Computed values

Within r2SCAN, V3As2 [P4/m] (remark: doubtful) is found to have a total magnetic moment of 2.71 μB/formula unit.
Within PBE, LiAuSb [F-43m] is found to have a total magnetization of 0.00 μB per formula unit.
elpasolite Cs2NaScF6 [Fm-3m] was studied in r2SCAN, where its total magnetic moment equals 0.00 μB per formula unit.
Within r2SCAN+U, iron fluoride (Fe4F13) [R-3m] is found to have a magnetic moment of 0.00 μB per formula unit.
Within r2SCAN, Y4Pd15Bi intermetallic [P4/mmm] is found to have a net magnetic moment of 0.00 μB/formula unit.
Ti10Ge3As3 [P-62m] was studied in LDA, where its magnetic moment equals 0.00 μB per formula unit.
Within optB88-vdW, Fe3PdNi12 [P4/mmm] is found to have a magnetic moment of 15.96 μB per formula unit.
Within r2SCAN+rVV10, yttrium bismuth oxide (Y2BiO5) [P2_1/c] is found to have a net magnetic moment of 0.00 μB per formula unit.
Sr2MnSi2O8 [P4bm] was studied in r2SCAN (remark: another spin order may be lower), where its magnetic moment equals 3.00 μB/formula unit.
barium lanthanum niobium oxide (Ba2LaNbO6) [Fm-3m] was studied in r2SCAN, where its magnetic moment per formula unit equals 0.00 μB.
mercury iridium chloride (HgIrCl6) [C2] was studied in BEEF-vdW, where its net moment equals 0.90 μB/formula unit.
HfAu2Zn [Fm-3m] was studied in r2SCAN, where its total magnetization equals 0.00 μB per formula unit.
Within r2SCAN, tungsten oxide (WO2) [Pbcn] is found to have a total magnetization of 0.00 μB per formula unit.
Fe4Ni3 intermetallic [R3m] was studied in PBEsol (remark: another spin order may be lower), where its net magnetic moment per f.u. equals 11.62 μ_B.
YCu4Zn4Ga4 intermetallic [I4/mmm] was studied in r2SCAN, where its total spin moment equals 0.00 μB per formula unit.
Within BEEF-vdW, FeAu2In intermetallic [Pmmm] is found to have a magnetic moment of 0.00 μB/formula unit.